Computed values

We ran HSE on interstitial H at the TiC(111)/4H-SiC(0001̄) interface (3.05 × 10¹⁴ atoms per square centimeter) (remark: a lone dopant may differ; an idealized interface; the same calculation in r2SCAN failed its lab check on Si and Ge) and found that its shift of the electron barrier (doped less clean) is 0.09 eV.
When Si→N substitution at the NiSi(212)/Si(001) junction interface (0.84 × 10¹⁴ atoms per square centimeter) is calculated with r²SCAN (remark: another sort of site lies lower; an idealized interface; this method failed its lab check), the shift of the electron barrier (doped less clean) is 0.01 eV.
We ran r²SCAN on Te substituting for As at the Au(001)/GaAs(001) interface (0.78 × 10¹⁴ atoms per square centimeter) (remark: an idealized interface; this method failed its lab check on Si and Ge) and found that its shift of the electron barrier (doped less clean) is -0.14 eV.
When Si→Sn substitution at the ScSi(010)/Si(001) junction interface (1.69 × 10¹⁴ atoms per square centimeter) is calculated with HSE (remark: the Fermi level reaches a band edge; an idealized interface; the same calculation in r2SCAN failed its lab check), the shift of the electron barrier (doped less clean) is 0.01 eV.